r²SCANh predicts that Pb2TeF2 (space group #139) has a magnetic moment per formula unit of 0.00 μB.